Computed values

Calculations on trigonal Ru3Sc2W (space group P-3m1) with r2SCAN meta-GGA yield a free-carrier plasma frequency of 3.95 eV, an RMS Fermi velocity of 6.57 ×10⁵ m/s, a figure of merit ρ_0λ of 21.0 ×10⁻¹⁶ Ω m², a smallest principal plasma frequency of 3.87 eV, a largest intraband plasma frequency of 4.11 eV and a best-axis ρλ of 19.7 ×10⁻¹⁶ Ω m².
With r2SCAN meta-GGA, we obtain for trigonal AgAuCe2Si2 (space group P3m1) a magnetic moment of 0.35 Bohr magnetons per atom.
Calculations on Ti on the Ga site in beta-Ga2O3 (Wyckoff position 4i (0.34, 0, 0.19)) with r2SCAN with HSE06 band edges (remark: further charges may be stable) yield a N_unpaired (q = +1) of 0.00 and a N_unpaired (q = 0) of 1.
Calculations on the (100) surface of Mo2RuB2 (space group Pnnm) (ending in Mo over RuB2) with r2SCAN meta-GGA yield a surface formation energy of 3.24 J m-2.
With GGA-PBEsol, we obtain for CuBiTe (space group Pmn21) a formation energy from the elements of -0.01 eV per atom.
Calculations on ScRh3Sn2 (space group P-3m1) with r2SCAN meta-GGA yield an ε_2 at 0.5 eV excluding the intraband (Drude) term of 45, an ε_2 at 0.75 eV excluding the intraband (Drude) term of 22, an ε_2 at 1 eV excluding the intraband (Drude) term of 16, an ε_2 at 1.25 eV excluding the intraband (Drude) term of 15, an ε_2 at 1.5 eV excluding the intraband (Drude) term of 14 and an ε_2 at 2 eV excluding the intraband (Drude) term of 13.
With r2SCAN meta-GGA, we obtain for Pd6AgZn5 (space group Immm) a 4d orbital population per Pd atom (occupied states) of 9.6, a barycentre of the filled part of the Pd 4d band referenced to the Fermi energy of -3.08 eV, a 4d orbital population per Ag atom (occupied states) of 9.8, a barycentre of the filled part of the Ag 4d band referenced to the Fermi energy of -4.80 eV, a 3d orbital population per Zn atom (occupied states) of 10 and a barycentre of the filled part of the Zn 3d band referenced to the Fermi energy of -7.38 eV.
Calculations on La10S19 (space group P42/n) with r2SCAN meta-GGA yield an electron Fröhlich coupling constant of 1.13, a polaron binding energy E_pol (electron) of 38 meV, a conduction-band polaron mass of 0.56 m₀ and a ⟨ħω_LO⟩ of 33 meV.
Calculations on monoclinic AuPd6Zn3 (space group P21/m) with r2SCAN meta-GGA yield a DOS at the Fermi level (SOC included) of 0.29 per eV per atom.
Calculations on P63/mmc C(0001) on Ccce AuSn4(001) with r2SCAN+rVV10 yield a work of separation of 0.28 J m-2, a shortest distance across the interface of 3.49 angstrom and a work function difference (C minus AuSn4) of 0.17 eV.
With HSE06 + SOC, we obtain for n-type conduction in tetragonal In2P4SnZn (space group I-42m) a Seebeck coefficient S at T = 600 K and doping concentration 1e+18 cm⁻³ of -301 uV/K, a Seebeck coefficient S at T = 600 K and doping concentration 1e+19 cm⁻³ of -138 uV/K and a Seebeck coefficient S at T = 600 K and doping concentration 1e+20 cm⁻³ of -93 uV/K.
With r2SCAN meta-GGA, we obtain for thiospinel CuIr2S4 an unscreened free-carrier plasma energy ħω_p of 2.26 eV, an energy of the lowest plasmon mode of 1.03 eV, an extent of the optically clear region above the plasmon energy of 0.00 eV, a solar absorptance of an opaque sample of 65 %, a visible light transmittance of a 10 nm film of 43 % and an avg. Im ε_inter for λ from 800 to 2500 nm of 8.3.
Calculations on Y2CoPdGe4 (space group Amm2) with r2SCAN meta-GGA yield a free-carrier plasma frequency of 4.35 eV, an RMS Fermi velocity of 5.90 ×10⁵ m/s, a figure of merit ρ_0λ of 16.0 ×10⁻¹⁶ Ω m², a smallest principal plasma frequency of 2.77 eV, a largest intraband plasma frequency of 5.02 eV and a best-axis ρλ of 12.0 ×10⁻¹⁶ Ω m².
Calculations on a rhombohedral Au2GeSb(11-20) slab (space group R-3m) (5.9 Å thick) with r2SCAN+SOC yield a calculated energy band gap of 0.00 eV.
Calculations on orthorhombic Al2CoCu2Nb (space group Pmma) (uniaxial [010] strain of +2%, laterally clamped) with PET-MAD-S 1.6 (machine-learned potential) yield an E(ε) − E(0) of 3.278 meV atom⁻¹ and a stress along the uniaxial loading direction (positive for tension) of 3.858 GPa.
With r2SCAN meta-GGA, we obtain for monoclinic Ge2Pt3Si2 (space group C2/m) a resistivity–mean free path product along the worst axis of 30.8 ×10⁻¹⁶ Ω m².
With r2SCAN meta-GGA, we obtain for KScH2As2O8 (space group C2/c) a distance to the convex hull of 0.0 meV atom⁻¹, an atomization energy per atom of 4.63 eV per atom and a crystal density of 3.13 g/cm3.
Calculations on tetragonal SnSr4Te5 (space group I4/mmm) with r2SCAN+rVV10 shifted to the HSE06 gap yield a refractive index at 589 nm (E ⊥ c) of 2.05 and a refractive index at 589 nm for light polarized along c of 2.98.
With r2SCAN meta-GGA, we obtain for tetragonal Ni4Sn2Sr (space group I4/mcm) a calculated band gap with SOC of 0.00 eV.
Calculations on CuAu-ordered Ga0.5Al0.5As (space group P-4m2) (temperature: 300) with HSE06 hybrid DFT yield a lattice thermal conductivity (LTC) along the highest-LTC direction, HSE06-BTE, 300 K of 44.93 W/m·K, an average isotopically pure lattice thermal conductivity at room temperature (BTE, HSE06) of 43.82 W/m·K, a four-phonon scattering rate normalized to the total rate for heat-carrying phonons at room temperature (BTE at the HSE06 level) of 9.8 %, a thermal-conductivity-weighted median phonon mean free path at room temperature from HSE06 BTE calculations of 261.8 nm, an aa component of the lattice thermal conductivity tensor at room temperature (phonon Boltzmann equation, DFT-HSE06) of 44.93 W/m·K and a κ_ph,b (300 K, HSE06 BTE) of 44.93 W/m·K. In the lab, Ga0.5Al0.5As (alloy, F-43m) shows a thermal conductivity of 11 W/(m K) (alloy).
Calculations on orthorhombic GaSSb (space group Cmc21) with r2SCAN+rVV10 (remark: elastically unstable) yield a stiffness matrix element C11 of 108 GPa, a stiffness matrix element C12 of 8.7 GPa, a stiffness matrix element C13 of 17.8 GPa, a stiffness matrix element C22 of 98.7 GPa, a stiffness matrix element C23 of 19.5 GPa and a stiffness matrix element C33 of 83.8 GPa.
Calculations on Y on the Hf site adjacent to Y on the Hf site in tetragonal HfO4Si (space group I41/amd) with HSE06 hybrid DFT yield a (−/0) charge transition level above the VBM of 0.51 eV, a (−/0) charge transition level below the CBM of 6.73 eV, a (2−/−) charge transition level above the VBM of 0.79 eV and a (2−/−) charge transition level below the CBM of 6.45 eV.
Calculations on LaSbSiO6 (space group P-31c) with r2SCAN meta-GGA yield a max. principal κ_L (300 K, BTE, r2SCAN) of 8.97 W/m·K and a ratio of lattice thermal conductivity to coefficient of linear thermal expansion at room temperature (r2SCAN) of 2.16 MW/m.
With r2SCAN meta-GGA, we obtain for monoclinic Ca2Ge2Zn (space group C2/m) an ε_2 at 0.5 eV excluding the intraband (Drude) term of 12, an ε_2 at 0.75 eV excluding the intraband (Drude) term of 14, an ε_2 at 1 eV excluding the intraband (Drude) term of 11, an ε_2 at 1.25 eV excluding the intraband (Drude) term of 13, an ε_2 at 1.5 eV excluding the intraband (Drude) term of 14 and an ε_2 at 2 eV excluding the intraband (Drude) term of 21.